Simulation summary

ScSbSe$_{2}$Te (R3m) / PBE+D3(BJ) / volume of the conventional unit cell (hexagonal axes, Z = 3): 393.4 Å³
GaAlN$_{2}$ (P3m1) / PET-OMat-S (machine-learned potential) / conventional cell volume: 44.74 Å³ / number of formula units Z: 1
HfPt (P6$_{3}$/mmc) / DFT-r2SCAN / cell volume: 80.80 Å³ / number of atoms in the cell: 4
MgHfNb$_{2}$N$_{4}$ (P2/m) / DFT-r2SCAN / cell volume V (Z = 1): 86.00 Å³
manganese aluminum (Pm$\bar{3}$m) / DFT-PBE / volume of the conventional unit cell: 25.61 Å³ / number of atoms in the cell: 2
calcium sulfate (F$\bar{4}$3m) / PBE+D4 / unit cell volume (Z = 4): 626.0 Å³ / volume per atom: 26.08 Å³
BaPbAl$_{4}$O$_{8}$ (Imm2) / DFT-HSE06 / unit cell volume: 394.0 Å³ / number of formula units Z: 2 / volume per atom: 14.07 Å³
tetragonal PbTiO3 (P4mm) / DFT-HSE06 / conventional cell volume: 67.47 Å³ / number of formula units Z: 1
Y5Sc2S8 (Immm) / DFT-r2SCAN / volume of the conventional unit cell (Z = 2): 645.9 Å³
PtAu$_{7}$ (Fm$\bar{3}$m) / DFT-r2SCAN / unit-cell volume: 550.4 Å³ / number of formula units Z: 4 / volume per atom: 17.20 Å³
Co$_{2}$FeAl (I4/mmm) / DFT-r2SCAN / cell volume V (32 atoms): 363.2 Å³ / volume per atom: 11.35 Å³
Ti$_{3}$Fe$_{3}$CN$_{5}$ (P3m1) / PET-OMat-S (machine-learned potential) / cell volume (Z = 1): 107.5 Å³
Tl$_{3}$Sm$_{2}$HoTe$_{6}$ (C2/m) / r2SCAN+rVV10 / unit cell volume (24 atoms): 830.4 Å³
Si$_{2}$Sn (P4/nmm) / SCAN+rVV10 / unit cell volume (6 atoms): 141.1 Å³
KCaCoH6 (F-43m) / DFT (LDA) / unit cell volume (36 atoms): 365.9 Å³
Hf$_{4}$Ni$_{3}$ (P6/mmm) / r2SCAN+rVV10 / volume of the unit cell (7 atoms): 112.3 Å³
DyAl$_{3}$ (Pm$\bar{3}$m) / MS-B86bl / unit cell volume: 76.69 Å³ / number of atoms in the cell: 4
TlFeI$_{3}$ (Pnma) / r2SCAN+U / unit cell volume (Z = 4): 703.8 Å³
HfZrTaN$_{3}$ (C2/c) / PET-OMAD-S (machine-learned potential) / unit cell volume (24 atoms): 268.0 Å³ / volume per atom: 11.16 Å³
La$_{12}$Ni$_{6}$Cd (Im$\bar{3}$) / DFT-PBE / volume of the conventional unit cell (38 atoms): 1068 Å³
W$_{2}$SSe$_{3}$ (P3m1) / optB88-vdW / volume of the unit cell: 123.6 Å³ / number of atoms in the cell: 6
tetragonal barium titanate / MACE-MPA-0 (machine-learned potential) / volume of the conventional unit cell (5 atoms): 67.18 Å³
NbBeGe (Pnma) / DFT-r2SCAN / conventional cell volume (12 atoms): 160.6 Å³ / volume per atom: 13.38 Å³
Ni$_{6}$InGa (P4/mmm) / DFT-PBEsol / conventional cell volume (8 atoms): 93.93 Å³ / volume per atom: 11.74 Å³